We ran r2SCAN on Ca2Co2Rh2IrB4 (space group Fmmm) and found that its elastic modulus c44 is 78.1 GPa, its elastic modulus c55 is 98.4 GPa and its elastic modulus c66 is 65.7 GPa.